[GGA-PBEsol] monoclinic Ga1 In1 Se1 Te1 [No. 8]: unit cell volume (24 atoms) = 587.5 Å³